Calculated properties

According to r2SCAN+rVV10, Cl6LiPtRb in P312, no. 149 has an electrons per atom (filled shells, Rb 4p) of 6.0, a band centre from the valence band top (filled shells, Rb 4p) of -8.87 eV, an electrons per atom (filled shells, Pt 5d) of 8.0, a band centre from the valence band top (filled shells, Pt 5d) of -3.31 eV, an electrons per atom (filled shells, Cl 3p) of 5.4 and a band centre from the valence band top (filled shells, Cl 3p) of -1.70 eV. At the r2SCAN+rVV10 level, Ga2AsP(100) (P-4m2) [zincblende (110)] on Ge(110) (Fd-3m) shows a work of separation of 2.23 J/m², a shortest distance across of 2.37 Å and an interface dipole of -0.04 eV. According to r2SCAN+SOC, AgAuMg2 in Fm-3m, no. 225 has a density of states within about 0.2 eV of the Fermi level of 0.259 states/eV per atom and a mean Fermi velocity of 12.77 10⁵ m/s. According to PBEsol+D3(BJ), CuMgP in F-43m, no. 216 has a lowest optical phonon at the zone centre (negative if imaginary) of 156.8 cm⁻¹. According to r²SCAN, FePt6Zn in P4/mmm, no. 123 has an interband ε2 (0.5 eV) of 32, an interband ε2 (0.75 eV) of 43, an interband ε2 (1 eV) of 60, an interband ε2 (1.25 eV) of 42, an interband ε2 (1.5 eV) of 43 and an interband ε2 (2 eV) of 32. At the r2SCAN+SOC level, AlZn3 in Cmmm, no. 65 shows a volume of 14.9 Å³ per atom. According to r²SCAN, F2O4SeSr2 in C2/c, no. 15 has a vibrational free energy (50 K) of 59 meV/atom, a vibrational free energy (100 K) of 57 meV/atom, a vibrational free energy (200 K) of 44 meV/atom, a vibrational free energy (298 K) of 23 meV/atom, a vibrational free energy (600 K) of -79 meV/atom and a vibrational free energy (1000 K) of -270 meV/atom. At the r2SCAN+rVV10 level, R-3m KLaS2(10-14) on F-43m GaAs(110) shows a work of separation of 0.465 J/m², a shortest distance across of 2.37 Å and an interface dipole of -1.37 eV.